Simulation summary

At the r²SCAN with HSE06 band edges level, Li(Sr) in SrLaMgTaO₆ (space group Pc, no. 7) shows a zero phonon line (electron capture at charge 0) of 4.70 eV, a relaxation energy (electron capture at charge 0) of 1.26 eV, a mean phonon energy (electron capture at charge 0) of 49 meV, a lower bound on the Huang Rhys factor (electron capture at charge 0) of 25.8, a classical barrier to nonradiative capture (electron capture at charge 0) of 2.36 eV and an emission peak if radiative (electron capture at charge 0) of 3.44 eV.

At the r²SCAN+rVV10 with HSE06 band edges level, Fe(Cu) in CuGaTeSe (space group Cc, no. 9) shows a zero phonon line (electron capture at charge +1) of 0.74 eV, a relaxation energy (electron capture at charge +1) of 0.13 eV, a mean phonon energy (electron capture at charge +1) of 19 meV, a lower bound on the Huang Rhys factor (electron capture at charge +1) of 6.6, a classical barrier to nonradiative capture (electron capture at charge +1) of 0.75 eV and an emission peak if radiative (electron capture at charge +1) of 0.62 eV.

At the r²SCAN+rVV10 with HSE06 band edges level, Sb(Se) in BaSb₂Se₄ (space group P2₁/c, no. 14) (site multiplicity 4, Wyckoff letter e, coordinates 0.4 0.08 0.4) (remark: further charges may be stable) shows a zero phonon line (electron capture at charge 0) of 1.08 eV, a relaxation energy (electron capture at charge 0) of 0.32 eV, a mean phonon energy (electron capture at charge 0) of 17 meV, a lower bound on the Huang Rhys factor (electron capture at charge 0) of 18.8, a classical barrier to nonradiative capture (electron capture at charge 0) of 0.45 eV and an emission peak if radiative (electron capture at charge 0) of 0.76 eV.

According to r²SCAN with HSE06 band edges, Ga vacancy in Ga3Al2P3S3 (space group Pmm2) (site 1a at 0 0 0) has a zero phonon line (hole capture at charge 0) of 1.39 eV, a relaxation energy (hole capture at charge 0) of 0.40 eV, a mean phonon energy (hole capture at charge 0) of 25 meV, a lower bound on the Huang Rhys factor (hole capture at charge 0) of 15.6, a classical barrier to nonradiative capture (hole capture at charge 0) of 0.62 eV and an emission peak if radiative (hole capture at charge 0) of 0.99 eV.

According to r²SCAN with HSE06 band edges, interstitial O in AlVO4 (space group P-1) has a zero phonon line (hole capture at charge -1) of 2.52 eV and a classical barrier to nonradiative capture (hole capture at charge -1) of 0.03 eV.

At the r²SCAN with HSE06 band edges level, Co(Zn) in CaZn₂As₂ (space group P3̄m1, no. 164) shows a zero phonon line (electron capture at charge 0) of 0.77 eV, a relaxation energy (electron capture at charge 0) of 0.17 eV, a mean phonon energy (electron capture at charge 0) of 23 meV, a lower bound on the Huang Rhys factor (electron capture at charge 0) of 7.2, a classical barrier to nonradiative capture (electron capture at charge 0) of 0.54 eV and an emission peak if radiative (electron capture at charge 0) of 0.60 eV.

At the r²SCAN with HSE06 band edges level, Vac(O) in corundum-type Mg₄Ta₂O₉ (space group P3̄c1, no. 165) (Wyckoff position 6f (0.29, 0, 0.25)) (remark: further charges may be stable) shows a zero phonon line (hole capture at charge +1) of 3.31 eV, a relaxation energy (hole capture at charge +1) of 1.25 eV, a mean phonon energy (hole capture at charge +1) of 57 meV, a lower bound on the Huang Rhys factor (hole capture at charge +1) of 21.9, a classical barrier to nonradiative capture (hole capture at charge +1) of 0.84 eV and an emission peak if radiative (hole capture at charge +1) of 2.05 eV.

According to r²SCAN with HSE06 band edges, Y(Hf) in m-hafnia has a zero phonon line (electron capture at charge 0) of 4.93 eV, a mean phonon energy (electron capture at charge 0) of 49 meV, a lower bound on the Huang Rhys factor (electron capture at charge 0) of 21.7, a classical barrier to nonradiative capture (electron capture at charge 0) of 3.47 eV and an emission peak if radiative (electron capture at charge 0) of 3.86 eV.